Formula & System & Functional & IP [eV] \\
\hline
MgZn2O3 & (10-10) slab, slab thickness ca. 10 Å, Miller indices {211} referred to the underlying cubic lattice & HSE06+D3(BJ) & 6.01 \\